DFT results

At the r2SCAN level, Cs2Zr11Al3Bi2 (space group #139) shows a γ (most stable face and termination) of 0.04 J/m2 and an electron work function for the energetically most favorable surface orientation and termination of 1.57 eV. According to r²SCAN+rVV10, TiCrC2 (space group #166) has a γ (most stable face and termination) of 1.76 J/m2 and an electron work function for the energetically most favorable surface orientation and termination of 4.40 eV. According to r2SCAN, HfMnGe (space group #62) has a γ (most stable face and termination) of 1.66 J/m2.